DFT results

We ran r²SCAN on LaZn9In2 [R-3m] and found that its unscreened Drude plasma frequency ħω_p is 4.99 eV, its lowest of the three principal unscreened plasma energies is 3.98 eV, its energy of the lowest plasmon mode is 11.97 eV, its −Re(ε)/Im(ε) at a wavelength of 633 nm is 0.74, its solar absorptance of an opaque sample is 23 % and its T_vis of a 10 nm film is 12 %. We ran r²SCAN on rhombohedral Mg1 O6 Pt1 Sr3 [R-3c, rhombohedral] (evaluated at temperature T = 300 K) and found that its κL along a is 4.7 W/mK, its κ_lat (b axis) is 4.7 W/mK and its lattice thermal conductivity along [001] is 6.5 W/mK.